| Formula | Symmetry | Case | Functional | Remark | Result |
|---|---|---|---|---|---|
| SrZrV2O8 | C2/m, #12 | - | r²SCAN | - | electron effective mass along the b axis 0.77 m_0; conduction-band effective mass along a 1.2 m_0; electron effective mass along the c axis 4.8 m_0 |
| Ta6NbRu3 | P21/m, #11 | - | r²SCAN | - | maximum ρλ over the transport axes 18.3 ×10⁻¹⁶ Ω m² |
| PtRe2O6 | P-31m | - | r²SCAN | - | volume per atom 10.5 Å³/atom |
| LiIrF6 | R-3, #148 | - | r²SCAN | - | theoretical E_g 0.38 eV |
| LiCaAlN2 | P21/c, #14 | hole transport | r²SCAN + SOC | - | peak relaxation-time-normalized power factor at 300 K 26 ×10¹⁰ W/(m K² s); peak relaxation-time-normalized power factor at 600 K 51 ×10¹⁰ W/(m K² s); peak relaxation-time-normalized power factor at 900 K 58 ×10¹⁰ W/(m K² s) |
| Sc3FePd12 | P4/mmm, #123 | - | r²SCAN | - | average Bader charge of Sc 1.66 e; average Bader charge of Fe 0.84 e; average Bader charge of Pd -0.49 e |
| BaNi2P2 | I4/mmm, #139 | - | r²SCAN | - | formation energy from the elements -0.89 eV/atom |
| Ta5WCr4 | P4/mmm, #123 | - | GGA-PBEsol | - | bulk elastic modulus 240 GPa |
| Rh2Si | Pnma, #62 | - | r²SCAN | - | CIELAB lightness L* 80; CIE 1976 a* coordinate 0.00; CIELAB b* (+ yellow, − blue) 5; CIELAB chroma C* 5 |
| molybdenite (MoS2) | P63/mmc, #194 | oxygen substitutional on sulfur adjacent to a selenium substitutional on sulfur | HSE | - | net spin magnetic moment m_s at defect charge 0 0 μ_B |
| ZnAs2 | P43212, #96 | oxygen substitutional on arsenic, 8b lattice site, (x, y, z) = (0.0, 0.98, 0.87), growth limit where this defect forms most easily | r²SCAN with HSE06 band edges | - | formation energy in the +1 charge state with the Fermi level at the valence band maximum 1.74 eV; formation energy in the 0 charge state with the Fermi level at the valence band maximum 2.37 eV; formation energy in the -1 charge state with the Fermi level at the valence band maximum 3.26 eV |
| Ta2MoTe6 | Cm, #8 | - | r²SCAN+rVV10 | - | volume per atom 26.7 Å³/atom |
| Cs2Pb2I2Cl3Br | Amm2, #38 | shear strain of +5.4% between the [100] and [001] directions | PET-OMat-S (machine-learned potential) | without LO-TO splitting | highest optical phonon frequency at Γ 206 cm-1 |
| CsLuMnSe3 | Cmcm | - | r²SCAN+rVV10 | - | energy above the hull (EAH) 0.0 meV atom⁻¹; E_coh 4.48 eV/atom; density ρ 5.68 g cm⁻³ |
| delta-SrSiO3 | - | carbon substitutional on oxygen, on the 2i (0.44, 0.69, 0.86) site | r²SCAN with HSE06 band edges | - | (−1/−2) CTL above the VBM 3.73 eV; (−1/−2) CTL below the CBM 2.47 eV |
| ordered Hf0.5Ti0.5As(0001) surface | P63mc, #186 | Ti-terminated, with As beneath | r²SCAN | - | work function Φ 3.77 eV |